First-principles data

monoclinic Ba$_{3}$Sr$_{5}$Cu$_{6}$Co$_{2}$O$_{24}$ (space group Cm) | r²SCAN | magnetic moment per formula unit 0.94 μB
spinel cadmium aluminum sulfide | r²SCAN | magnetic moment per formula unit 0.00 μB
rhombohedral PbMnF$_{6}$ (space group R$\bar{3}$) | HSEsol (remark: other calculations of this phase find no net moment) | magnetic moment per formula unit 3.00 μB
rhombohedral AgMnF3 (space group R-3c) | r2SCAN+U | magnetic moment per formula unit 0.00 μB